Calculations on Y2TaReB8 [Pmc21, No. 26] with hybrid DFT (HSE06) yield a computed E_g of 0.18 eV.
With r2SCAN+D3(BJ)-ATM, we obtain for stannite copper cadmium germanium selenide a computed E_g of 0.19 eV. Experimentally, it has a band gap of 1.29 eV (α, stannite type).
With hybrid DFT (HSE06), we obtain for a random alloy of Cu2ZnGeS3Se [I-42m, No. 121] a computed E_g of 1.41 eV.
With hybrid DFT (HSE06), we obtain for Ruddlesden–Popper Li2La2Ti3O10 a computed E_g of 3.64 eV. Experimentally, it has a band gap of 3.64 eV (powder).
With DFT (PBEsol), we obtain for the (010) surface of Rb2SrSn2Se4 [C2/m] (8.4 Å film) a computed E_g of 1.33 eV.
Calculations on K2AcPuTe4 [P2/m, No. 10] with r2SCAN+rVV10 yield a computed E_g of 0.88 eV.
Calculations on NbW4VC6 [P-6m2] with DFT (r2SCAN) yield a computed E_g of 0.00 eV.
Calculations on NaLiRaSnS4 [I-4, No. 82] (with the lattice vectors of NaLiRaSnSe4) with hybrid DFT (HSE06) yield a computed E_g of 3.37 eV.
Calculations on Tl2Sn(BO3)2 [R-3m, No. 166] with hybrid DFT (HSE06) yield a computed E_g of 4.66 eV.
Calculations on Ca3Au4P2 [C2/m] with DFT (r2SCAN) yield a computed E_g of 0.00 eV.
With hybrid DFT (HSE06), we obtain for Cs2Rb2CdP2 [R-3m] a computed E_g of 1.27 eV.
With hybrid DFT (HSE06), we obtain for zinc tantalate [P42/mnm, No. 136] a computed E_g of 4.43 eV. In experiments on ZnTa2O6 (Pbcn), the band gap is 4.36 eV.